Computed values

CaNi₄Ga₂ (P4₂/mnm, #136) was studied in r²SCAN, where its energy above hull equals 54 meV/atom, its cohesive energy equals 4.11 eV/atom, its states at Fermi level equals 0.58 per eV per atom, its unenhanced Sommerfeld coefficient equals 9.52 mJ/(mol K²) and its density equals 7.01 g/cm³. Within r²SCAN, ordered IrGa₀.₅Al₀.₅ (P4/mmm, #123) is found to have a lowest optical phonon at the zone centre (negative if imaginary) of 91.67 cm⁻¹, a mean linear thermal expansion coefficient at 300 K of 8.936 10⁻⁶/K, a mean Grüneisen parameter at 300 K of 2.376, a heat capacity at constant pressure at 300 K of 47.40 J/(mol K) and an entropy at 298.15 K of 63.26 J/(mol K). Within PBEsol+DMFT, CrCo₄ (I4/m, #87) is found to have an electronic heat capacity coefficient γ of 41.565 mJ/(mol K²). Hf3Pd2In3 (P-62m) was studied in PBEsol+DMFT, where its electronic heat capacity coefficient γ equals 13.328 mJ/(mol K²). Within PBEsol+DMFT, TaPd₃ (P6₃/mmc, #194) is found to have an electronic heat capacity coefficient γ of 5.052 mJ/(mol K²). Mn₄Cu₂Ga₂N (P4/mmm, #123) was studied in r²SCAN, where its energy above hull equals 38 meV/atom, its cohesive energy equals 3.73 eV/atom, its states at Fermi level equals 0.37 per eV per atom, its unenhanced Sommerfeld coefficient equals 7.74 mJ/(mol K²) and its density equals 7.22 g/cm³. A15 V₃Co was studied in r²SCAN, where its heat capacity at constant pressure at 300 K equals 92.4 J/(mol K), its specific heat at 300 K equals 0.437 J/(g K) and its electrons part of heat capacity equals 2.0 J/(mol K). Ca3PdIn3Sn2 (P-62m) was studied in r²SCAN, where its energy above hull equals 0.0 meV/atom, its cohesive energy equals 3.36 eV/atom, its states at Fermi level equals 0.27 per eV per atom, its unenhanced Sommerfeld coefficient equals 5.67 mJ/(mol K²), its density equals 5.89 g/cm³ and its formation energy with spin-orbit coupling equals -0.686 eV/atom. Within PBEsol+DMFT, CaCo2Sn2 (I4/mmm) is found to have an electronic heat capacity coefficient γ of 9.100 mJ/(mol K²). Mg3BN3 (P4/mmm) was studied in PET-OMAD-S (machine-learned potential), where its lowest optical phonon at the zone centre (negative if imaginary) equals 162.8 cm⁻¹, its mean linear thermal expansion coefficient at 300 K equals 8.496 10⁻⁶/K, its thermal expansion coefficient across the c axis at 300 K equals 14.57 10⁻⁶/K, its thermal expansion coefficient along the c axis at 300 K equals -3.659 10⁻⁶/K, its mean Grüneisen parameter at 300 K equals 1.117 and its heat capacity at constant pressure at 300 K equals 125.09 J/(mol K). Sr₂Zn₄GaSn₃ (P4̄m2, #115) was studied in r²SCAN, where its energy above hull equals 8 meV/atom, its cohesive energy equals 2.62 eV/atom, its states at Fermi level equals 0.24 per eV per atom, its unenhanced Sommerfeld coefficient equals 5.8 mJ/(mol K²), its density equals 6.18 g/cm³ and its formation energy with spin-orbit coupling equals -0.408 eV/atom. Within r²SCAN, Ag₂CuSn (F4̄3m, #216) is found to have an energy above hull of 118 meV/atom, a cohesive energy of 3.11 eV/atom, a states at Fermi level of 0.22 per eV per atom, an unenhanced Sommerfeld coefficient of 2.08 mJ/(mol K²), a density of 9.49 g/cm³ and a formation energy with spin-orbit coupling of 0.120 eV/atom. HfNi₁₅Si₄ (P4/mmm, #123) was studied in r²SCAN, where its energy above hull equals 19 meV/atom, its cohesive energy equals 5.17 eV/atom, its states at Fermi level equals 0.46 per eV per atom, its unenhanced Sommerfeld coefficient equals 21.8 mJ/(mol K²), its density equals 8.97 g/cm³ and its formation energy with spin-orbit coupling equals -0.431 eV/atom. CaZn5 (P6/mmm) was studied in r2SCAN, harmonic, at constant volume, where its harmonic heat capacity at 298 K by r2SCAN equals 143.4 J/(mol K). Within r2SCAN+rVV10, BaAu2InBi (I-4m2) is found to have an energy above hull of 84 meV/atom, a cohesive energy of 3.58 eV/atom, a states at Fermi level of 0.48 per eV per atom, an unenhanced Sommerfeld coefficient of 5.60 mJ/(mol K²), a density of 10.44 g/cm³ and a formation energy with spin-orbit coupling of -0.566 eV/atom. Within PBEsol+DMFT at 600 K with a fixed double counting, Zr2NiAs2 (P63/mmc) is found to have a magnetic ions' share of the states at the poorer edge of the gap by DMFT, taken as 0 if there is no gap or a wide band sets it of 0.00 % and an electronic heat capacity coefficient by DMFT of 1.855 mJ/(mol K²).